First-principles data

orthorhombic Ge2NiSr (Cmcm) by r²SCAN → magnetization M 0.0 μB per atom
orthorhombic AlFe3Si5 (Cmm2) by r²SCAN → magnetization M 0.0 μB per atom
ordered Hf0.5Zr0.5O2 (P2/c) by r²SCAN → magnetization M 0.0 μB per atom
MoNi4 (R-3m) by AM05 → magnetization M 0.3 μB per atom
cubic O12W5 (P213) by r²SCAN+U → magnetization M 0.0 μB per atom
hexagonal AgRaSb (P63/mmc) by r²SCAN+rVV10 → magnetization M 0.0 μB per atom
orthorhombic O4PdSb (Cmmm) by r²SCAN → magnetization M 0.0 μB per atom
monoclinic KO6SnTiY (P21/c) by r²SCAN+rVV10 → magnetization M 0.0 μB per atom
rhombohedral LaMn4S8 (R-3m) by r²SCAN → magnetization M 0.4 μB per atom
V3(PO4)2 (Cmce) by HSE (remark: the magnetic order is undecided) → magnetization M 0.0 μB per atom
rhombohedral Br8Cu3Np (R-3m) by r²SCAN+rVV10 → magnetization M 0.2 μB per atom
AgScHfO4 (Pnma) by r²SCAN → magnetization M 0.0 μB per atom
trigonal BaIrO6Pd (P312) by r²SCAN → magnetization M 0.0 μB per atom
orthorhombic ordered CdTe0.25S0.75 (Pmn21) by r²SCAN+rVV10 → magnetization M 0.0 μB per atom
Magnéli phase O15V8 by r²SCAN+U → magnetization M 0.4 μB per atom
monoclinic Se4SnV (C2/m) by r²SCAN+rVV10 → magnetization M 0.0 μB per atom
Ni4Ta2O9 (P-3c1) by r²SCAN → magnetization M 0.0 μB per atom
monoclinic Ba2I2O2Zn (C2/m) by HSEsol → magnetization M 0.0 μB per atom
monoclinic BK3Se3 (P21/m) by r²SCAN+rVV10 → magnetization M 0.0 μB per atom
tetragonal AlGaGeSiTc2 (P4mm) by HSEsol → magnetization M 0.0 μB per atom
U2Cu4As5 (I4/mmm), (101) surface, 7.8 Å film by GGA-PBEsol → magnetization M 0.3 μB per atom
Cs6Ga12Ge13Si4Sb5 (F-43m) by r²SCAN+rVV10 → magnetization M 0.0 μB per atom
monoclinic Br8Fe2Ir (Cm) by r²SCAN+U+rVV10 → magnetization M 0.0 μB per atom
Ag2HgGeSe4 (I-42m) by HSE → magnetization M 0.0 μB per atom